Computed values

Mg$_3$Y$_2$Au$_4$ (P$\bar{3}$m1, No. 164), (0001) slab, 9.5 Å slab by PBEsol => work function Φ 3.61 eV
Rh$_2$Te$_6$O$_{15}$ (R$\bar{3}$, No. 148), (11$\bar{2}$0) slab by r²SCAN+rVV10 (remark: perhaps lowered by a distortion) => E$_{surf}$ 0.92 J/m^2
BeZnTe$_2$ (P$\bar{4}$m2, No. 115) by PBEsol => mean atomic volume 24.9 Å³ per atom
SrMgPd$_2$Ga$_2$ (P$\bar{3}$m1, No. 164) by r2SCAN => L* 89, a* value -6, b* 27, chroma (C*$_{ab}$) 28
Co2SbBr8 (C2/m) by r²SCAN+U+rVV10 => m*$_h$ (7° off [10$\bar{1}$]) 3.1 m0, hole mass along the b-axis 5.2 m0, m*$_h$ (32° off [101]) 11 m0
RbIrPoO6 (P312) by r2SCAN => computed minimum direct energy gap 0.60 eV, computed band gap with SOC 0.31 eV
Mg$_2$Au$_3$Al (Cmmm, No. 65) by r2SCAN => stiffness matrix element C$_{44}$ 54.3 GPa, stiffness matrix element C$_{55}$ 56.2 GPa, stiffness matrix element C$_{66}$ 20.9 GPa
In3SnBr5 (P212121) by r²SCAN+rVV10 => mean atomic volume 31.5 Å³ per atom
ordered Ba$_{0.5}$Sr$_{0.5}$CuP (P$\bar{3}$m1, No. 164) by r2SCAN => Cu–P nearest-neighbor distance 2.39 Å, Sr–P nearest-neighbor distance 3.19 Å, Ba–Cu nearest-neighbor distance 3.33 Å
Lu$_5$Mg$_{24}$ (I$\bar{4}$3m, No. 217) by r2SCAN => mean atomic volume 23.8 Å³ per atom
C₅H₂AgN₅ (Pna2₁) by r²SCAN+rVV10 => formation energy 0.18 eV per atom
film of crystalline Zr$_3$W on Al$_2$O$_3$, with 4.5 O/nm² at the interface by r²SCAN with HSE06 band edges (remark: a learned potential made the glass; doubtful) => E$_F$ − E$_v$ at the interface 4.851 eV
BiSc$_2$I$_2$ (R$\bar{3}$m, No. 166) by r²SCAN+D4 => exfoliation energy per unit area 11.23 meV/Å²
SmCrB4 (Pbam) by r2SCAN => density of electronic states at ε$_F$ 0.050 per eV per atom
K$_6$Be$_4$O(CO$_3$)$_6$ (R$\bar{3}$, No. 148) by r²SCAN with spin–orbit coupling => energy separation of the spin-split valence bands 0.00 meV, valence-band spin-splitting coefficient α 0.00 eV Å, conduction-band spin splitting 0.00 meV, conduction band spin splitting parameter α$_c$ 0.00 eV Å
SiS (Cmc2$_1$, No. 36), 600 K by r²SCAN+rVV10 => size of cubic forces relative to harmonic forces in per cent for classical thermal motion 21, four-phonon share of heat-carrying phonon scattering in per cent 31, off-diagonal contribution to lattice thermal conductivity in percent 3